DFT results

trigonal SnNbF6 (space group #147)
functional: r2SCAN+rVV10
conventional cell volume: 1238 Å³
number of formula units Z: 10
volume per atom: 15.47 Å³

trigonal Co2Si3 (space group #164)
functional: DFT-HSE06
conventional cell volume: 56.95 Å³
number of formula units Z: 1

hexagonal Ni7Sn (space group #187)
functional: DFT-PBEsol
conventional cell volume: 91.59 Å³
number of atoms in the cell: 8
volume per atom: 11.45 Å³

rock salt ZrC
functional: rev-vdW-DF2
conventional cell volume: 103.5 Å³
number of formula units Z: 4